## ZnBaPF [P4/nmm]
r2SCAN results
unit cell volume: 162.9 Å³
number of atoms in the cell: 8